Simulation summary

With r²SCAN+rVV10, we obtain for non-crystalline Si0.4Al0.31Hf0.29O0.942N0.602 (remark: a learned potential made the glass; this method failed its lab check; its conductivities tend to be low) a κ_AF at 100 K of 0.350 W m-1 K-1, a κ_AF at 150 K of 0.531 W m-1 K-1, a κ_AF at 200 K of 0.673 W m-1 K-1, a κ_AF at 250 K of 0.783 W m-1 K-1, a κ_AF at 400 K of 0.976 W m-1 K-1 and a κ_AF at 500 K of 1.04 W m-1 K-1. With r²SCAN+rVV10, we obtain for non-crystalline 62.1SnO2–22.1In2O3–15.9Ga2O3 (mol%) (remark: a learned potential made the glass; this method failed its lab check; its conductivities tend to be low) a κ_AF at 600 K of 0.922 W m-1 K-1. Calculations on amorphous Ge40Sb9Te51 with r²SCAN+rVV10 (remark: a learned potential made the glass; this method failed its lab check; its conductivities tend to be low) yield a κ_AF at 100 K of 0.162 W m-1 K-1, a κ_AF at 150 K of 0.169 W m-1 K-1, a κ_AF at 200 K of 0.172 W m-1 K-1, a κ_AF at 250 K of 0.174 W m-1 K-1, a κ_AF at 400 K of 0.175 W m-1 K-1 and a κ_AF at 500 K of 0.176 W m-1 K-1. Calculations on non-crystalline 66.7Al2O3–33.3ZrO2 (mol%) with r²SCAN+rVV10 (remark: a learned potential made the glass; this method failed its lab check; its conductivities tend to be low) yield a κ_AF at 100 K of 0.514 W m-1 K-1, a κ_AF at 150 K of 0.805 W m-1 K-1, a κ_AF at 200 K of 1.03 W m-1 K-1, a κ_AF at 250 K of 1.20 W m-1 K-1, a κ_AF at 400 K of 1.48 W m-1 K-1 and a κ_AF at 500 K of 1.57 W m-1 K-1. With r²SCAN+rVV10, we obtain for non-crystalline 83.5In2O3–16.5WO3 (mol%) (remark: a learned potential made the glass; this method failed its lab check; its conductivities tend to be low) a κ_AF at 600 K of 0.850 W m-1 K-1. With r²SCAN+rVV10, we obtain for amorphous As25Sb14Se61 (remark: a learned potential made the glass; this method failed its lab check; its conductivities tend to be low) a κ_AF at 600 K of 0.152 W m-1 K-1. Calculations on amorphous Hf78Y22 oxynitride with 47% N with r²SCAN+rVV10 (remark: a learned potential made the glass; this method failed its lab check; its conductivities tend to be low) yield a κ_AF at 100 K of 0.411 W m-1 K-1, a κ_AF at 150 K of 0.549 W m-1 K-1, a κ_AF at 200 K of 0.653 W m-1 K-1, a κ_AF at 250 K of 0.729 W m-1 K-1, a κ_AF at 400 K of 0.851 W m-1 K-1 and a κ_AF at 500 K of 0.888 W m-1 K-1. With r²SCAN+rVV10, we obtain for non-crystalline Si47N43O10 (ρ = 2.589 g/cm³) (remark: a learned potential made the glass; this method failed its lab check; its conductivities tend to be low) a κ_AF at 100 K of 0.424 W m-1 K-1, a κ_AF at 150 K of 0.663 W m-1 K-1, a κ_AF at 200 K of 0.841 W m-1 K-1, a κ_AF at 250 K of 0.970 W m-1 K-1, a κ_AF at 400 K of 1.19 W m-1 K-1 and a κ_AF at 500 K of 1.26 W m-1 K-1. Calculations on non-crystalline 94.7HfO2–2.6Al2O3–2.6La2O3 (mol%) with r²SCAN+rVV10 (remark: a learned potential made the glass; this method failed its lab check; its conductivities tend to be low) yield a κ_AF at 100 K of 0.413 W m-1 K-1, a κ_AF at 150 K of 0.570 W m-1 K-1, a κ_AF at 200 K of 0.692 W m-1 K-1, a κ_AF at 250 K of 0.781 W m-1 K-1, a κ_AF at 400 K of 0.926 W m-1 K-1 and a κ_AF at 500 K of 0.972 W m-1 K-1. With r²SCAN+rVV10, we obtain for non-crystalline Ge24Te40Se36 (remark: a learned potential made the glass; this method failed its lab check; its conductivities tend to be low) a κ_AF at 600 K of 0.123 W m-1 K-1. Calculations on non-crystalline C85H15 (ρ = 2.180 g/cm³) with r²SCAN+rVV10 (remark: a learned potential made the glass; this method failed its lab check; its conductivities tend to be low) yield a κ_AF at 600 K of 2.32 W m-1 K-1. Calculations on non-crystalline Hf0.89Al0.11O0.912N0.688 with r²SCAN+rVV10 (remark: a learned potential made the glass; this method failed its lab check; its conductivities tend to be low) yield a κ_AF at 100 K of 0.390 W m-1 K-1, a κ_AF at 150 K of 0.530 W m-1 K-1, a κ_AF at 200 K of 0.641 W m-1 K-1, a κ_AF at 250 K of 0.726 W m-1 K-1, a κ_AF at 400 K of 0.868 W m-1 K-1 and a κ_AF at 500 K of 0.914 W m-1 K-1. With r²SCAN+rVV10, we obtain for non-crystalline 62.1SiO2–24.2Bi2O3–13.7HfO2 (mol%) (remark: a learned potential made the glass; this method failed its lab check; its conductivities tend to be low) a κ_AF at 600 K of 0.600 W m-1 K-1. Calculations on non-crystalline Ge28S56Se16 with r²SCAN+rVV10 (remark: a learned potential made the glass; this method failed its lab check; its conductivities tend to be low) yield a κ_AF at 600 K of 0.174 W m-1 K-1. With r²SCAN+rVV10, we obtain for non-crystalline 77.3ZnO–22.7Ga2O3 (mol%) (remark: a learned potential made the glass; this method failed its lab check; its conductivities tend to be low) a κ_AF at 100 K of 0.470 W m-1 K-1, a κ_AF at 150 K of 0.595 W m-1 K-1, a κ_AF at 200 K of 0.676 W m-1 K-1, a κ_AF at 250 K of 0.730 W m-1 K-1, a κ_AF at 400 K of 0.814 W m-1 K-1 and a κ_AF at 500 K of 0.839 W m-1 K-1. With r²SCAN+rVV10, we obtain for amorphous Si52Al48 oxynitride with 20% N (remark: a learned potential made the glass; this method failed its lab check; its conductivities tend to be low) a κ_AF at 600 K of 1.37 W m-1 K-1.